Computed values

DFT (r2SCAN) gives La2Pt3Hg3 [Amm2] (-2.4% biaxial strain in the (001) plane) a D(E) averaged from about 0.2 eV below to about 0.2 eV above E_F of 0.466 states/eV per atom, a strain energy per atom of 9.266 meV/atom and a direction-averaged in-plane stress σ_ip (positive for tension) of -2.693 GPa.
optB88-vdW gives the (100) surface of Zr2TiN2 [C2/m] (9.2 Å film) a D(E) averaged from about 0.2 eV below to about 0.2 eV above E_F of 0.851 states/eV per atom.